VCoGa2 (space group P4/mmm)
functional: r2SCAN+SOC
orbital moments (spins along a, V): -0.005 μB
orbital moments (spins along c, V): -0.006 μB

Ba$_2$SnTe$_3$ (space group P$\bar{3}$m1)
functional: r2SCAN+SOC
r2SCAN gap with the coupling: 1.50 eV

Pb$_2$Ti$_4$O$_9$Cl$_2$ (space group C2/m)
functional: DFT (r2SCAN)
mean electron effective mass: 3.87 electron masses

Pb$_3$Te$_2$I$_2$ (space group C2/m)
functional: r2SCAN+rVV10
mean Bader basin volume (Pb): 27.8 Å³
mean Bader basin volume (Te): 43.9 Å³
mean Bader basin volume (I): 48.9 Å³